| compound | space group | method | remark | result |
|---|---|---|---|---|
| indium nitride | No. 216 | GFN1-xTB (tight binding) | - | volume of the conventional unit cell 139.3 Å³; number of atoms in the cell 8 |
| ZrNi6Ge6 | P6/mmm | DFT (r2SCAN) | - | cell volume 172.6 Å³; number of atoms in the cell 13 |
| LiNaRb2Te2 | No. 115 | DFT-LDA | - | unit cell volume (6 atoms) 193.0 Å³; volume per atom 32.16 Å³ |
| NbCo3NiAg | R3m | DFT (r2SCAN) | doubtful | unit cell volume (hexagonal axes) 229.5 Å³; number of atoms in the cell 18 |
| SnInAu6 | No. 187 | PET-OMAD-S (machine-learned potential) | - | volume of the unit cell 145.2 Å³; number of formula units Z 1; volume per atom 18.15 Å³ |
| Ba2OSe | No. 156 | MACE-MPA-0 (machine-learned potential) | - | unit cell volume 146.4 Å³; number of atoms in the cell 4 |
| Al2SSe2 | No. 9 | BEEF-vdW | - | volume of the unit cell 503.8 Å³; number of formula units Z 4 |
| SiSn2GeO8 | No. 35 | SevenNet-0 (machine-learned potential) | - | unit cell volume 255.7 Å³; number of atoms in the cell 24 |
| ZnCd3Se4 | No. 26 | PET-OMAD-S+D3(BJ) (machine-learned potential) | - | unit cell volume 411.4 Å³; number of formula units Z 2; volume per atom 25.71 Å³ |
| TiZr | No. 187 | DFT (r2SCAN) | - | unit-cell volume 123.2 Å³; number of formula units Z 3 |
| Hf4C3 | No. 166 | SevenNet-l3i5 (machine-learned potential) | - | conventional cell volume (hexagonal axes) 299.5 Å³; number of formula units Z 3; volume per atom 14.26 Å³ |
| Zr6Co3RuSn6 | P-6 | DFT (r2SCAN) | - | conventional cell volume 308.6 Å³; number of atoms in the cell 16 |
| Al3InAs4 | No. 139 | DFT (r2SCAN) | - | unit cell volume 312.6 Å³; number of formula units Z 2 |
| CoCu3 | No. 44 | DFT (PBEsol) | - | cell volume V 88.67 Å³; number of atoms in the cell 8; volume per atom 11.08 Å³ |
| TaTiSi4 | No. 38 | DFT-LDA | - | unit cell volume 168.1 Å³; number of atoms in the cell 12; volume per atom 14.00 Å³ |
| NbTiC | No. 166 | hybrid DFT (HSE06) | - | volume of the unit cell (hexagonal axes, 18 atoms) 243.3 Å³ |